DFT results

Ti2H5 in P4/mmm; DFT (r2SCAN); mass per unit volume: 3.84 g/cc; decomposition energy (negative if stable): 100 meV per atom; crystal binding energy relative to isolated atoms: 3.37 eV atom⁻¹; N(EF): 0.37 per eV per atom
SnGeSe4 in I-4; DFT (PBEsol); C33: 32.70 GPa; C44: 17.09 GPa; Poisson's ratio (Hill): 0.254; polycrystalline longitudinal elastic wave velocity vl: 2.382 km s⁻¹; polycrystalline shear wave velocity: 1.368 km s⁻¹; Debye temperature (elastic): 148.0 K
CuZnS2 in P-4m2; PET-OMat-S (machine-learned potential); mean atomic volume: 18.9 Å3/atom
PdPt in P63/mmc; DFT (r2SCAN); largest local moment: 0.41 μ_B; net magnetization: 0.27 T; magnitude of the spin polarization at the Fermi level: 26 %; magnetic energy difference ΔE = E_other − EFM (lowest-energy other order): 3 meV per magnetic atom